Calculated properties

We ran r2SCAN meta-GGA on orthorhombic Ba2Au3As [Fmmm] and found that its plasma energy is 2.69 eV, its vF,rms is 4.91 ×10⁵ m/s, its resistivity–mean free path product (ρλ) is 40.2 ×10⁻¹⁶ Ω m², its minimum plasma frequency is 1.13 eV, its maximum plasma frequency is 3.21 eV and its product of bulk resistivity and mean free path (ρ0λ) along the optimal axis is 28.6 ×10⁻¹⁶ Ω m². We ran r2SCAN meta-GGA on trigonal ZrNi8Zn3 [P3m1] and found that its plasma energy is 3.04 eV, its vF,rms is 2.26 ×10⁵ m/s, its resistivity–mean free path product (ρλ) is 14.2 ×10⁻¹⁶ Ω m², its minimum plasma frequency is 2.63 eV, its maximum plasma frequency is 3.23 eV and its product of bulk resistivity and mean free path (ρ0λ) along the optimal axis is 13.3 ×10⁻¹⁶ Ω m². When MgHfPd2Ga2 [P-3m1] is calculated with r2SCAN meta-GGA, the plasma energy is 5.62 eV, the vF,rms is 6.58 ×10⁵ m/s, the resistivity–mean free path product (ρλ) is 10.9 ×10⁻¹⁶ Ω m², the minimum plasma frequency is 5.39 eV, the maximum plasma frequency is 6.04 eV and the product of bulk resistivity and mean free path (ρ0λ) along the optimal axis is 9.42 ×10⁻¹⁶ Ω m². We ran r2SCAN meta-GGA on rhombohedral Sc8PSe4S3 [R-3m] and found that its plasma energy is 3.54 eV, its vF,rms is 4.43 ×10⁵ m/s, its resistivity–mean free path product (ρλ) is 19.1 ×10⁻¹⁶ Ω m², its minimum plasma frequency is 2.75 eV, its maximum plasma frequency is 3.87 eV and its product of bulk resistivity and mean free path (ρ0λ) along the optimal axis is 16.2 ×10⁻¹⁶ Ω m². When tetragonal La4TaN5 [I4] is calculated with r2SCAN meta-GGA, the plasma energy is 3.33 eV, the vF,rms is 4.78 ×10⁵ m/s, the resistivity–mean free path product (ρλ) is 21.6 ×10⁻¹⁶ Ω m², the minimum plasma frequency is 2.98 eV, the maximum plasma frequency is 3.92 eV and the product of bulk resistivity and mean free path (ρ0λ) along the optimal axis is 16.1 ×10⁻¹⁶ Ω m². When BaAu6Sb2 [P4/mmm] is calculated with r2SCAN meta-GGA, the plasma energy is 4.56 eV, the vF,rms is 8.52 ×10⁵ m/s, the resistivity–mean free path product (ρλ) is 21.2 ×10⁻¹⁶ Ω m², the minimum plasma frequency is 4.11 eV, the maximum plasma frequency is 4.77 eV and the product of bulk resistivity and mean free path (ρ0λ) along the optimal axis is 19.8 ×10⁻¹⁶ Ω m². We ran r2SCAN meta-GGA on orthorhombic La6Co2Cu [Immm] and found that its plasma energy is 1.91 eV, its vF,rms is 2.16 ×10⁵ m/s, its resistivity–mean free path product (ρλ) is 32.4 ×10⁻¹⁶ Ω m², its minimum plasma frequency is 1.87 eV, its maximum plasma frequency is 1.98 eV and its product of bulk resistivity and mean free path (ρ0λ) along the optimal axis is 30.8 ×10⁻¹⁶ Ω m². When HgPo [Fm-3m] is calculated with r2SCAN+rVV10, the plasma energy is 6.98 eV, the vF,rms is 9.81 ×10⁵ m/s and the resistivity–mean free path product (ρλ) is 10.5 ×10⁻¹⁶ Ω m². When Mg5Zr [C2/m] is calculated with r2SCAN meta-GGA, the plasma energy is 4.20 eV, the vF,rms is 5.75 ×10⁵ m/s, the resistivity–mean free path product (ρλ) is 17.2 ×10⁻¹⁶ Ω m², the minimum plasma frequency is 3.44 eV, the maximum plasma frequency is 4.86 eV and the product of bulk resistivity and mean free path (ρ0λ) along the optimal axis is 11.8 ×10⁻¹⁶ Ω m². When Ca4Rh8P7 [P21/m] is calculated with r2SCAN meta-GGA, the plasma energy is 2.29 eV, the vF,rms is 2.71 ×10⁵ m/s, the resistivity–mean free path product (ρλ) is 27.5 ×10⁻¹⁶ Ω m², the minimum plasma frequency is 1.42 eV, the maximum plasma frequency is 3.18 eV and the product of bulk resistivity and mean free path (ρ0λ) along the optimal axis is 15.5 ×10⁻¹⁶ Ω m². When orthorhombic NiBiSb [Pmn21] is calculated with r2SCAN meta-GGA, the plasma energy is 5.06 eV, the vF,rms is 6.90 ×10⁵ m/s, the resistivity–mean free path product (ρλ) is 14.1 ×10⁻¹⁶ Ω m², the minimum plasma frequency is 4.60 eV, the maximum plasma frequency is 5.57 eV and the product of bulk resistivity and mean free path (ρ0λ) along the optimal axis is 11.8 ×10⁻¹⁶ Ω m². We ran r2SCAN meta-GGA on trigonal Ba3ScTa2O9 [P-3m1] and found that its plasma energy is 2.93 eV, its vF,rms is 4.67 ×10⁵ m/s, its resistivity–mean free path product (ρλ) is 26.8 ×10⁻¹⁶ Ω m², its minimum plasma frequency is 2.88 eV, its maximum plasma frequency is 2.95 eV and its product of bulk resistivity and mean free path (ρ0λ) along the optimal axis is 26.6 ×10⁻¹⁶ Ω m². We ran r2SCAN meta-GGA on orthorhombic BaPdAl [Pbcm] and found that its plasma energy is 2.74 eV, its vF,rms is 3.99 ×10⁵ m/s, its resistivity–mean free path product (ρλ) is 30.6 ×10⁻¹⁶ Ω m², its minimum plasma frequency is 1.55 eV, its maximum plasma frequency is 3.72 eV and its product of bulk resistivity and mean free path (ρ0λ) along the optimal axis is 18.8 ×10⁻¹⁶ Ω m². We ran r2SCAN meta-GGA on rhombohedral Rh2AuIn4 [R-3m] and found that its plasma energy is 5.01 eV, its vF,rms is 7.09 ×10⁵ m/s, its resistivity–mean free path product (ρλ) is 14.6 ×10⁻¹⁶ Ω m², its minimum plasma frequency is 4.14 eV, its maximum plasma frequency is 5.39 eV and its product of bulk resistivity and mean free path (ρ0λ) along the optimal axis is 13.0 ×10⁻¹⁶ Ω m². When Zr2NiN [Cmcm] is calculated with r2SCAN meta-GGA, the plasma energy is 4.47 eV, the vF,rms is 4.87 ×10⁵ m/s, the resistivity–mean free path product (ρλ) is 12.9 ×10⁻¹⁶ Ω m², the minimum plasma frequency is 2.06 eV, the maximum plasma frequency is 5.52 eV and the product of bulk resistivity and mean free path (ρ0λ) along the optimal axis is 8.74 ×10⁻¹⁶ Ω m². We ran r2SCAN meta-GGA on BaPdAlSi2 [I-4m2] and found that its plasma energy is 4.13 eV, its vF,rms is 6.93 ×10⁵ m/s, its resistivity–mean free path product (ρλ) is 20.9 ×10⁻¹⁶ Ω m², its minimum plasma frequency is 3.10 eV, its maximum plasma frequency is 4.55 eV and its product of bulk resistivity and mean free path (ρ0λ) along the optimal axis is 18.1 ×10⁻¹⁶ Ω m².